When B2 IrAl is calculated with AM05 (remark: doubtful: the average over energy may be far from the value at the Fermi level itself, and can even change the other way), the DOS near E$_F$ (about ±0.4 eV) is 0.365 states/eV per atom. We ran r²SCAN on AgAl7 [Fm-3m] and found that its DOS near E$_F$ (about ±0.4 eV) is 0.326 states/eV per atom. We ran PBEsol on B substituting for C (next to 3 Hf, 1 Nb and 2 V) in VHf2NbC4 [P-1] (1 in 16) and found that its DOS near E$_F$ (about ±0.4 eV) is 0.371 states/eV per atom. When a Nb-on-Co substitution in PdCoO$_2$ delafossite (25% Nb substitution) is calculated with WC (remark: doubtful: the average over energy may be far from the value at the Fermi level itself, and can even change the other way), the DOS near E$_F$ (about ±0.4 eV) is 0.494 states/eV per atom.